Tl₄InBr₃I₂ (C2/m) was studied in r2SCAN+SOC (remark: doubtful: it includes the strain energy of another functional's geometry), where its mixing enthalpy with respect to C2/m Tl₅Br₃I₂ and C2/m In₅Br₃I₂ equals 1.472 meV atom⁻¹.